Ag2ZnAl (space group Cm) by r2SCAN => absorption cross section per unit volume of a small sphere in water from 400 to 700 nm 12 μm²/μm³, absorption cross section per unit volume of a small sphere in water from 700 to 1350 nm 4.2 μm²/μm³
CaMn2Sb2 (space group P-3m1) by r2SCAN+rVV10 => absolute value of the nuclear quadrupole coupling constant of manganese 9.02 MHz, max. NQR freq. (Mn) 2.71 MHz, electric field gradient Vzz at Sb -0.61 ×10²¹ V/m², η of the EFG at Sb 0.00, absolute value of the nuclear quadrupole coupling constant of antimony 8.07 MHz, max. NQR freq. (Sb) 2.42 MHz
BiAsO3 (space group P21/c) by r2SCAN => energy spacing of the two uppermost valence bands 0.19 eV
amorphous Si68Al18Ca14 oxynitride with 25% N by r2SCAN+rVV10 (remark: a learned potential made the glass) => Cahill-Pohl lower limit to the thermal conductivity at room temperature 1.3 W/mK, high-temperature limit of the Cahill-Pohl minimum thermal conductivity 1.6 W/mK, longitudinal sound speed cL 7.35 km s⁻¹, transverse sound velocity vt 4.15 km s⁻¹
Dy2O2(CN2) (space group P-3m1) by r2SCAN => electric field gradient Vzz at N 1.51 ×10²¹ V/m², η of the EFG at N 0.00, absolute value of the nuclear quadrupole coupling constant of nitrogen 0.746 MHz, max. NQR freq. (N) 0.560 MHz
LuOF (lutetium oxyfluoride) (space group R-3m) by SevenNet-0 (machine-learned potential) => bulk modulus B0 142 GPa
LTA-type zeolite silica, B_{Si} center by r2SCAN, against HSE06's band edges => energy of the defect's acceptor level (E_VBM = 0) 3.51 eV, deepest defect level measured from the nearest band edge 3.51 eV, defect PL peak position 2.30 eV, classical carrier capture barrier ΔEb 0.84 eV
TiRhPtIn (space group I-4m2), on the lattice of ScRhPtIn by PBEsol (remark: doubtful) => bare in-plane plasma frequency ωp,ab 1.770 eV, in-plane ρλ product 35.69 10⁻¹⁶ Ω m²